[the single-layer tool (HSE06, on r2SCAN+rVV10's structure)] InGeTe (R3̄m), orbitals: Ge In Te: band gap of a free layer in HSE06 = 0.76 eV